Cu₂MnTi₃Se₈ (R-3m) was studied in DFT-r2SCAN (remark: metallic, and in good metals electrons carry most of the heat), where its bulk over shear modulus equals 2.61, its longitudinal sound speed equals 4.58 km/s, its transverse sound speed equals 2.31 km/s, its mean sound speed equals 2.59 km/s, its Debye temperature equals 280 K and its minimum lattice thermal conductivity equals 0.67 W/(m K).
Within r²SCAN+rVV10, C₄H₃Cl₂NS (P2₁/c) is found to have an energy above hull of 292 meV/atom, a cohesive energy of 4.45 eV/atom and a density of 1.81 g/cm³.
MgSiAsP (Cc) was studied in DFT-r2SCAN, where its mean longitudinal polar phonon equals 49 meV.
KN₂ (C2/m) was studied in DFT-HSE06, where its computed least direct gap equals 1.42 eV.